Simulation summary

Crystal; Symmetry; Case; Functional; Result
Co2Fe8Si; R-3m; -; DFT (r2SCAN); "mean surface energy of the equilibrium shape 2.55 J/m²; flatness of the equilibrium shape 1; elongation of the equilibrium shape 1; sphericity of the equilibrium shape 0.96; formation energy of a 5 nm particle 0.065 eV per atom"
MnGaO3; C2/m; -; DFT (r2SCAN); "mean surface energy of the equilibrium shape 0.55 J/m²; share of the equilibrium shape on its main form of face 64 %; flatness of the equilibrium shape 3.11; elongation of the equilibrium shape 1.24; sphericity of the equilibrium shape 0.68; formation energy of a 5 nm particle -1.978 eV per atom"
N3Nb2Sc; C2/m; -; DFT (r2SCAN); "mean surface energy of the equilibrium shape 1.38 J/m²; flatness of the equilibrium shape 1.01; elongation of the equilibrium shape 1.03; sphericity of the equilibrium shape 0.81; formation energy of a 5 nm particle -1.411 eV per atom"
pyrochlore O7Ti2Y2; Fd-3m; -; DFT (r2SCAN); "mean surface energy of the equilibrium shape 1.11 J/m²; flatness of the equilibrium shape 1; elongation of the equilibrium shape 1; sphericity of the equilibrium shape 0.91; formation energy of a 5 nm particle -3.539 eV per atom"
AlF3; R-3; face: (0 0 1); DFT (r2SCAN); "mean surface energy of the equilibrium shape 0.63 J/m²; share of the equilibrium shape on its main form of face 61 %; flatness of the equilibrium shape 1; elongation of the equilibrium shape 1.13; sphericity of the equilibrium shape 0.91; formation energy of a 5 nm particle -3.668 eV per atom"